First-principles data

| Compound | Space group | Case | Functional | Remark | Result | experiment |
|---|---|---|---|---|---|---|
| Cu3MgFe4O12 | #204 | - | r²SCAN+U | - | CIE L* 58; CIELAB red-green coordinate a* 3; CIELAB b* -5; metric chroma C*ab 6 | - |
| CaScMg6 | #123 | - | r2SCAN | - | V/N 25 Å^3/atom | - |
| RbNaZn2P2 | #164 | manganese substituting for zinc, in the growth that favours it most | r²SCAN with HSE06 band edges | - | defect formation energy ΔHD,q (q = -1, EF = EV) 2.60 eV | - |
| Sc3CoBi | P21/m | - | r2SCAN | - | worst-axis resistivity scaling figure of merit ρ0 × λ 64.9 ×10⁻¹⁶ Ω m² | - |
| defect chalcopyrite ZnGa2Se4 | #82 | selenium on the zinc site | HSE06 | - | double acceptor level (-/2-) above Ev 1.91 eV; double acceptor level (-/2-) below Ec 0.61 eV | - |
| EuTaO4 | #13 | - | r2SCAN | - | vibrational free energy F_vib at T = 50 K 65 meV per atom; vibrational free energy F_vib at T = 100 K 63 meV per atom; vibrational free energy F_vib at T = 200 K 53 meV per atom; vibrational free energy F_vib at T = 298 K 36 meV per atom; vibrational free energy F_vib at T = 600 K -54 meV per atom; vibrational free energy F_vib at T = 1000 K -228 meV per atom | - |
| HfTi2Nb4Mo | #166 | - | r2SCAN | - | calculated band gap 0.0 eV | - |
| Na4Cd4P2BiSb | Pm | - | vdW-DF2 | doubtful: it includes the strain energy of another functional's geometry | formation energy -0.3 eV atom⁻¹ | - |
| CaNiPaS4 | #11 | - | r2SCAN | - | interband imaginary permittivity ε″ at 0.5 eV 0.87; interband imaginary permittivity ε″ at 0.75 eV 6.7; interband imaginary permittivity ε″ at 1 eV 9.1; interband imaginary permittivity ε″ at 1.25 eV 9.6; interband imaginary permittivity ε″ at 1.5 eV 11; interband imaginary permittivity ε″ at 2 eV 10 | - |
| Cu2Si | #63 | - | r2SCAN | - | C_abs/V of a small sphere in water (400–700 nm) 12 μm²/μm³; C_abs/V of a small sphere in water (700–1350 nm) 3.5 μm²/μm³ | - |
| orthorhombic ZnCl2 | - | - | r²SCAN+rVV10 | - | bandgap pressure coefficient αP -26.5 meV/GPa; calculated band gap volume deformation potential 0.41 eV; calculated hydrostatic deformation potential of the lowest direct gap (dE/d ln V) 0.41 eV; bulk modulus 15.6 GPa | ZnCl2 (distorted CdI2 type): bulk modulus 45 GPa (high-pressure phase) |
| C6H2Cl4 | #14 | - | r²SCAN+rVV10 | - | energy above the convex hull 159 meV per atom; crystal binding energy relative to isolated atoms 4.80 eV atom⁻¹; calculated density 1.98 g/cm3 | - |